Simulation summary

Formula  Space group  System  Method  Remark  Result  expt.
Pb2ZrO2Se2  I4/mmm  ε_[110] = +1%, uniaxial  r2SCAN  -  hole mass (harmonic mean over directions) 0.285 m_e; energy relative to the unstrained cell 1.324 meV/atom; uniaxial stress, positive in tension 2.054 GPa  -
BaIn4Ga2  Cmmm  -  r2SCAN  -  unscreened plasma energy of free electrons 5.39 eV; least unscreened plasma energy over polarisations 4.95 eV; lowest plasmon 10.96 eV; plasmonic quality −ε1/ε2 at 633 nm 0.67; sunlight absorbed by an opaque piece 25 %; daylight through a 10 nm film 16 %  -
NbCo2 intermetallic  C2/m  -  r2SCAN+rVV10  -  formation energy -0.02 eV per atom  NbCo2 (Fd-3m): formation enthalpy = -13.7 kcal/mol (298 K)
C9H13NO6S  P21  -  r2SCAN+rVV10  -  elastic constant (C46) 1.8 GPa  -
Y4Mg3Pd  P4/mmm  -  r2SCAN  metallic, and in good metals electrons carry most of the heat  bulk over shear modulus 2.08; longitudinal sound speed 4.43 km/s; transverse sound speed 2.40 km/s; mean sound speed 2.68 km/s; Debye temperature 269 K; minimum lattice thermal conductivity 0.59 W/(m K)  -
Ag4Al5 intermetallic  C2/m  -  r2SCAN  -  colour CIELAB (L*) 91; colour CIELAB (a*) 0.00; colour CIELAB (b*) 6; colour CIELAB (C*) 6  -
La3Au3Bi4 intermetallic  I-43d  (110)-oriented surface, LaAu-terminated, with Bi beneath, from the bulk band edges  HSE06  -  surface electron affinity 3.32 eV  -
CaCsSCl  R3m  -  HSE06+BSE  -  binding energy of the lowest direct exciton 0.768 eV; energy of the lowest bright exciton 3.544 eV; refractive index at 589 nm with excitons 2.040  -
monoclinic ZrO2  P21/c  Cl on O's site next to Sc on Zr's site  PBE0  the host may rearrange around Cl_O–Sc_Zr(+4)  transition level above valence band (+4/+2) 0.67 eV  -
AgBiOTe  P4/nmm  -  HSE06  -  calculated band gap 0.59 eV  -
Ag  -  300 K  r2SCAN  metallic, and in good metals electrons carry most of the heat; the lattice part leaves out scattering by electrons, so may be too high  electronic thermal conductivity by Wiedemann Franz at 300 K 410 W/(m K); lattice thermal conductivity 4.3 W/(m K); isotopically pure lattice thermal conductivity 4.3 W/(m K); lattice thermal conductivity in 100 nm grains 3.7 W/(m K); lattice thermal diffusivity 1.8 mm²/s; isochoric heat capacity 2.34 MJ/(m³ K); heat capacity weighted anharmonic linewidth percent of frequency 3.4  thermal conductivity = 429 W/(m K) (fcc, 300 K)
Cu2InGaSe4 (copper indium gallium selenide)  I-4  -  r2SCAN  -  thermal expansion at 300 K (a) 10.0 ppm/K; thermal expansion at 300 K (b) 10.0 ppm/K; thermal expansion at 300 K (c) 8.2 ppm/K  -
In2BiTe (indium bismuth telluride)  P4/mmm  (110)-oriented surface  r2SCAN+rVV10  -  work function 4.42 eV  -
BaCu2SnS4  C2  -  r2SCAN+SOC  The undoped crystal's own electrons and holes change the coefficient by 10 μV/K or more up to 10¹⁸ per cm³ at 900 K, and the second set's often at heavier doping and lower temperature too. Those values hang on the gap, and on giving electrons and holes the same relaxation time. r2SCAN usually makes a gap too narrow. HSE06 gives these bands a gap of 2.13 eV  undoped Seebeck coefficient (best conducting, 900 K) -394 μV/K; undoped Seebeck coefficient (second, 900 K) -502 μV/K; undoped Seebeck coefficient (third, 900 K) -630 μV/K  -
ZnVO3F  P21/m  p-type transport  r2SCAN+SOC  -  Seebeck coefficient at 600 K (doping 1e+18 per cm³) 858 μV/K; Seebeck coefficient at 600 K (doping 1e+19 per cm³) 660 μV/K; Seebeck coefficient at 600 K (doping 1e+20 per cm³) 462 μV/K; Seebeck coefficient at 600 K (doping 1e+21 per cm³) 264 μV/K  -
Sn3TeSe8  R-3m  -  LDA  -  calculated band gap 0.00 eV  -
Na2U2SiO8F2  I41/amd  -  r2SCAN  -  field gradient Vzz (Na) -1.36 ×10²¹ V/m²; field gradient's asymmetry (Na) 0.07; quadrupole coupling size (Na) 3.42 MHz; highest NQR line (Na) 1.71 MHz; field gradient Vzz (U) 92.1 ×10²¹ V/m²; field gradient's asymmetry (U) 0.26  -
Rb2Al2Sb2O7  P-3m1  600 K  r2SCAN  -  lattice thermal conductivity (a) 1.9 W/(m K); lattice thermal conductivity (b) 1.9 W/(m K); lattice thermal conductivity (c) 0.89 W/(m K)  -
Cs2TaBr6 (cesium tantalum bromide)  P-3m1  -  PBEsol+SOC  -  density of states within about 0.2 eV of the Fermi level 0.924 states/eV per atom  -
LiSn(PO4)(OH)  P-1  -  r2SCAN  -  hole mass (at 6° from b) 1.5 m_e; hole mass (at 21° from [10−1]) 15 m_e; hole mass (at 13° from the normal to the bc plane) 37 m_e  -
Ba4BiAs2  I-42d  -  r2SCAN+rVV10  -  reflectance (450 nm) 31 %; reflectance (550 nm) 34 %; reflectance (633 nm) 31 %; reflectance (650 nm) 29 %  -
Sr2Pt3Zn4Al intermetallic  P-4m2  -  r2SCAN  -  states at Fermi level with spin-orbit coupling 0.40 per eV per atom  -
MgZr4Au5 intermetallic  P4/mmm  -  r2SCAN  -  permittivity at 633 nm (ε1) -5.3; permittivity at 633 nm (ε2) 10  -
PrFe4B4 (praseodymium iron boride)  P42/n  -  r2SCAN  -  shear modulus 110 GPa; Young's modulus 268 GPa  -
Hg4SSe2Te  P4/mmm  -  revTPSS  -  density of states within about 0.2 eV of the Fermi level 0.522 states/eV per atom  -
Ag3Te2Se  Immm  -  r2SCAN  -  wavelength (dip in reflectance) 450 nm; reflectance (dip in reflectance) 3 %  -
Sr9O7 (strontium oxide)  R-3m  -  PBEsol  -  formation energy -2.40 eV per atom  -
Rh3PdIn4  R-3m  -  r2SCAN  elastically unstable  density 10.9 g/cm³  -
Tl2MnCl2Br4  I4/mmm  neutral native chlorine interstitial, 36-atom cell, μi = μi(pure element)  r2SCAN+rVV10  doubtful: the cell's symmetry or starting geometry may have kept it from a lower structure  formation energy 1.71 eV  -
Ge3Si6C  Cm  ε_[001] = +3%, uniaxial  HISS  -  volume 18.9 Å³ per atom  -
ordered Hf0.5Zr0.5O2  Pc  lanthanum incorporated on the hafnium sublattice, ordered alloy  HSE06  the host may rearrange around La_Hf(+2); another spin is within 0.1 eV  net spin moment (charge +2) 3 μB  -
Sn3SeTe2  P3m1  -  PBEsol  -  volume 29.4 Å³ per atom  -